With DFT-r2SCAN, we obtain for Ga₁₂Pt₇La₂ (space group P-6) a volume of the unit cell (Z = 1) of 365.8 Å³.
With DFT-HSE06, we obtain for burnt lime a unit-cell volume of 111.1 Å³, a number of formula units Z of 4 and a volume per atom of 13.89 Å³.
Calculations on La₆SbAs₂Te₃ (space group C2/m) with DFT-PBEsol yield a unit cell volume of 753.0 Å³ and a number of formula units Z of 2.
Calculations on Zr₂Ag (space group I4/mmm) with DFT (LDA) yield a cell volume (Z = 2) of 119.8 Å³.
With DFT-PBEsol, we obtain for CsRbW4O12 (space group F-43m) a unit cell volume of 1102 Å³, a number of atoms in the cell of 72 and a volume per atom of 15.30 Å³.
With rev-vdW-DF2, we obtain for MoZrTi₂Se₇Te (space group Pm) a volume of the unit cell of 271.1 Å³ and a number of atoms in the cell of 12.
With MACE-MPA-0+D3(BJ) (machine-learned potential), we obtain for CdI2-type hafnium(IV) sulfide a volume of the conventional unit cell (Z = 1) of 64.77 Å³.
Calculations on Au₄MnHf (space group P4/mmm) with DFT-HSE06 yield a volume of the unit cell of 107.3 Å³ and a number of formula units Z of 1.
Calculations on Sc₂LaS₃ (space group Immm) with SevenNet-l3i5 (machine-learned potential) yield a unit-cell volume of 243.4 Å³ and a number of formula units Z of 2.
Calculations on Zn₄AgMn (space group P4/mmm) with DFT-r2SCAN yield a unit-cell volume (Z = 1) of 87.78 Å³.
Calculations on Ce₇La₄O₂₀ (space group P-1) with DFT-r2SCAN yield a volume of the unit cell (31 atoms) of 467.8 Å³.
Calculations on TiHgCu₂Se₂Te₂ (space group C2) with DFT-PBEsol yield a cell volume (Z = 2) of 405.3 Å³.
With DFT-r2SCAN, we obtain for MnIr2Ga4 (space group R-3m) a volume of the conventional unit cell (hexagonal axes) of 317.9 Å³ and a number of formula units Z of 3.
With MACE-MPA-0+D3(BJ) (machine-learned potential), we obtain for ordered TiSi₀.₅Ge₀.₅N₂O (space group P1) a conventional cell volume (10 atoms) of 146.9 Å³ and a volume per atom of 14.69 Å³.
Calculations on Pt5Au (space group P4/mmm) with EAM (force field) yield a conventional cell volume of 96.22 Å³ and a number of formula units Z of 1.
Calculations on CuSiO3·H2O (space group R-3) with vdW-DF3-opt2 yield a unit cell volume (hexagonal axes, Z = 18) of 1443 Å³.
Calculations on HfCeN₂ (space group P4/mmm) with DFT-PBEsol yield a unit cell volume (Z = 1) of 53.57 Å³.
Calculations on hafnium germanate (space group Pmmn) with DFT-PBEsol yield a volume of the conventional unit cell (Z = 2) of 124.5 Å³.
Calculations on dinickel boride (space group I4/mcm) with vdW-DF3-opt2 yield a unit cell volume of 104.0 Å³ and a number of formula units Z of 4.
Calculations on Pd2OCl2 (space group I41/amd) with r2SCAN+rVV10 yield a conventional cell volume (Z = 4) of 392.0 Å³ and a volume per atom of 19.60 Å³.
With DFT-PBE, we obtain for NiFe₅ (space group R-3m) a volume of the conventional unit cell (hexagonal axes, 18 atoms) of 248.8 Å³ and a volume per atom of 13.82 Å³.
Calculations on MnFeAl2F10 (space group C2/m) with SevenNet-l3i5 (machine-learned potential) yield a unit cell volume of 349.8 Å³, a number of formula units Z of 2 and a volume per atom of 12.49 Å³.
With PET-OMAD-S (machine-learned potential), we obtain for HfTa2C3 (space group P21/m) a unit cell volume of 135.6 Å³ and a number of formula units Z of 2.
Calculations on ordered In₀.₄Al₀.₆N (space group R3m) with MACE-MPA-0 (machine-learned potential) yield a unit-cell volume (hexagonal axes) of 379.1 Å³ and a number of atoms in the cell of 30.
Calculations on Al₈CoMg₂ (space group P4/mmm) with DFT-r2SCAN yield a unit-cell volume (11 atoms) of 180.9 Å³.
Calculations on spinel cobalt rhodium oxide with DFT-HSE06 yield a cell volume (Z = 8) of 613.2 Å³.
Calculations on molybdenum monophosphide (space group Fm-3m) with DFT-PBEsol yield a unit cell volume of 118.0 Å³ and a number of formula units Z of 4.
Calculations on GaAl₂ScO₆ (space group R3) with vdW-DF yield a volume of the unit cell (hexagonal axes, Z = 3) of 305.1 Å³.
Calculations on C₇H₆ClFN₂S (space group P-1) with r2SCAN+rVV10 yield a conventional cell volume of 407.2 Å³ and a number of formula units Z of 2.
With PET-OMat-S (machine-learned potential), we obtain for InAl₂Y₃N₆ (space group P31m) a conventional cell volume (Z = 1) of 183.0 Å³.
Calculations on Co₃FeHf₂ (space group P6₃/mmc) with DFT (LDA) (remark: doubtful) yield a volume of the conventional unit cell (12 atoms) of 150.9 Å³.
With DFT-PBEsol, we obtain for Rh₆MnMg₄P₆ (space group Im-3m) a unit cell volume (34 atoms) of 466.5 Å³ and a volume per atom of 13.72 Å³.